DFT results

1. CuMg14NiO16 [P4/mmm, tetragonal]: r2SCAN+U minimum magnesium–oxygen bond distance d_min 2.08 Å, minimum copper–oxygen bond distance d_min 2.10 Å, minimum nickel–oxygen bond distance d_min 2.10 Å
2. La5Zn2 [Ibam, orthorhombic]: DFT-r2SCAN minimum lanthanum–zinc bond distance d_min 3.12 Å
3. MgPt7Ge2Bi2 [I4/mmm]: DFT-r2SCAN minimum platinum–germanium bond distance d_min 2.42 Å, minimum magnesium–platinum bond distance d_min 2.79 Å, minimum platinum–bismuth bond distance d_min 2.83 Å
4. CuNi6Ta [P-6m2, hexagonal]: DFT-r2SCAN nearest-neighbour Ni–Ni distance 2.45 Å, minimum nickel–copper bond distance d_min 2.50 Å, minimum tantalum–nickel bond distance d_min 2.54 Å
5. Dy6IrO12 [R-3, rhombohedral]: DFT-r2SCAN minimum iridium–oxygen bond distance d_min 1.95 Å, minimum dysprosium–oxygen bond distance d_min 2.19 Å
6. Gd2YMg3AgAu2 [Amm2]: DFT-r2SCAN minimum magnesium–silver bond distance d_min 2.78 Å, minimum magnesium–gold bond distance d_min 2.94 Å, minimum yttrium–gold bond distance d_min 3.07 Å, minimum gadolinium–gold bond distance d_min 3.08 Å
7. Ti3InO [Imma]: DFT-r2SCAN minimum titanium–oxygen bond distance d_min 2.03 Å, minimum titanium–indium bond distance d_min 2.92 Å
8. Tl3Y(BO3)2 [P-3m1]: DFT-r2SCAN minimum boron–oxygen bond distance d_min 1.38 Å, minimum yttrium–oxygen bond distance d_min 2.25 Å, minimum thallium–oxygen bond distance d_min 2.85 Å